## orthorhombic Pb2MnO3 in No. 71
r2SCAN+rVV10 results
remark: not the ground state
cell volume V (Z = 2): 183.5 Å³
volume per atom: 15.30 Å³